Computed values

melt-quenched amorphous Hf₁₂.₅Al₂₅O₆₂.₅, Sn_Hf by hybrid DFT (HSE06) (remark: this method missed its lab check; a learned potential made the glass) => 1σ site-to-site variation in the vertical trap level above EV, charge state change 0 to -1 0.04 eV, 1σ site-to-site variation in the vertical trap level above EV, charge state change -1 to 0 0.17 eV, 1σ site-to-site variation in the vertical trap level above EV, charge state change -1 to -2 0.12 eV, 1σ site-to-site variation in the vertical trap level above EV, charge state change -2 to -1 0.54 eV
amorphous Si3N4, As on Si's site by hybrid DFT (HSE06) (remark: this method missed its lab check in oxides; a learned potential made the glass) => 1σ site-to-site variation in the vertical trap level above EV, charge state change 0 to +1 0.55 eV, 1σ site-to-site variation in the vertical trap level above EV, charge state change 0 to -1 0.62 eV, 1σ site-to-site variation in the vertical trap level above EV, charge state change -1 to 0 0.34 eV